Calculated properties

NiPd4Al [Cmmm] by r2SCAN -> modulus of rigidity (G) 60 GPa, Young modulus 163 GPa
Pd3ScBa2As4 [P-4m2] by r2SCAN -> modulus of rigidity (G) 36.2 GPa, Young modulus 93.3 GPa, Poisson coefficient 0.29, D_calc 7.06 g/cc, bulk modulus B 73.1 GPa, A^U 0.33